Calculated properties

junction between In₀.₁₂₅Ga₀.₈₇₅As₀.₀₆₂₅Sb₀.₉₃₇₅ and InSb₀.₀₆₂₅As₀.₉₃₇₅ (substrate: GaSb(001)) by HSE06 + spin-orbit coupling -> conduction band offset E_c(InSb0.0625As0.9375) − E_c(In0.125Ga0.875As0.0625Sb0.9375) -0.714 eV, valence band offset E_v(In0.125Ga0.875As0.0625Sb0.9375) − E_v(InSb0.0625As0.9375) 0.510 eV, calculated band gap of In₀.₁₂₅Ga₀.₈₇₅As₀.₀₆₂₅Sb₀.₉₃₇₅ 0.413 eV, calculated band gap of InSb0.0625As0.9375 0.208 eV